r2SCAN+rVV10 with HSE06 band edges run on TaNi3(001) [Pmmn] on a Mg3NF3(100) [Pm-3m] substrate (remark: this method failed a lab check: a barrier's change between two metals on one substrate) finished: electron barrier height = 2.45 eV, hole barrier height = 3.03 eV
r2SCAN+rVV10 with HSE06 band edges run on lanthanum aluminate (11−20) with a palladium(001) overlayer finished: electron barrier height = 2.20 eV
r2SCAN with HSE06 band edges run on TaPt2 on top of 3C-SiC(100) (remark: this method failed its lab check) finished: electron barrier height = 0.58 eV, hole barrier height = 1.65 eV
r2SCAN with HSE06 band edges run on barium on top of silicon(100) finished: electron barrier height = 0.07 eV, hole barrier height = 1.05 eV
r2SCAN+rVV10 with HSE06 band edges run on lanthanum oxychloride (001) with an iridium(111) overlayer finished: electron barrier height = 2.28 eV
r2SCAN+rVV10 with HSE06 band edges run on yttrium monosilicide (010) [Cmcm] on a gallium selenide (0001) [P-6m2] substrate (remark: this method failed a lab check: a barrier's change between two metals on one substrate) finished: electron barrier height = 0.45 eV, hole barrier height = 1.33 eV
r2SCAN+rVV10 with HSE06 band edges run on tungsten trioxide (010) with a gold(111) overlayer finished: electron barrier height = 0.28 eV
r2SCAN+rVV10 with HSE06 band edges run on Fe(110) on Ga2O3(100) (β-gallia structure) finished: electron barrier height = 0.33 eV
r2SCAN+rVV10 with HSE06 band edges run on Hf5Si3(10-10) [P63/mcm] on a zinc selenide (110) [F-43m] substrate (remark: this method failed a lab check: a barrier's change between two metals on one substrate) finished: electron barrier height = 0.45 eV, hole barrier height = 1.89 eV
r2SCAN+rVV10 with HSE06 band edges run on 1L MoSSe (S side down) on a titanium(10-10) electrode (remark: the sheet didn't stay whole; this method failed a lab check: a barrier's change between two contacts, against spectra) finished: electron barrier height = 1.005 eV, hole barrier height = 0.942 eV
r2SCAN+rVV10 with HSE06 band edges run on TbZn(110) [Pm-3m] on a copper indium sulfide (101) [I-42d] substrate (remark: this method failed a lab check: a barrier's change between two metals on one substrate; 4f levels left out) finished: electron barrier height = 0.115 eV, hole barrier height = 1.07 eV
r2SCAN with HSE06 band edges run on CoGa3 on top of gallium nitride (000-1) (remark: this method failed its lab check) finished: electron barrier height = 0.88 eV, hole barrier height = 2.28 eV
r2SCAN+rVV10 with HSE06 band edges run on P213 PdGa(100) on C2/m In2Si2O7(010) (remark: this method failed a lab check: a barrier's change between two metals on one substrate) finished: electron barrier height = 1.37 eV, hole barrier height = 3.41 eV
r2SCAN with HSE06 band edges run on zirconium digermanide on top of germanium(110) finished: electron barrier height = 0.59 eV, hole barrier height = 0.06 eV
r2SCAN+rVV10 with HSE06 band edges run on monolayer SnO on AuAl2(111) (remark: the sheet didn't stay whole; this method failed a lab check: a barrier's change between two contacts, against spectra) finished: electron barrier height = 1.61 eV, hole barrier height = 2.37 eV
r2SCAN+rVV10 with HSE06 band edges run on LaMg(100) [Pm-3m] on a boron nitride (0001) [P63/mmc] substrate (remark: this method failed a lab check: a barrier's change between two metals on one substrate) finished: electron barrier height = 1.16 eV, hole barrier height = 4.36 eV